Simulation summary

Formula	Space group	System	Theory	Remark	Result
Cu3V2O9(O2)	C2/m	(001) slab, terminated by a half layer of O over 2 O, V and O	r2SCAN	-	work function 7.05 eV
beta-gallium(III) oxide	-	In–Si complex (In_{Ga}–Si_{Ga})	HSE06	-	net spin moment (charge +1) 0 μB
Cu2PoO4	I41/a	-	r2SCAN+U	-	volume 11.3 Å³/atom
amorphous Si0.89Zr0.11O1.45N0.36	-	-	r2SCAN+rVV10	a learned potential made the glass	density 2.80 g/cm³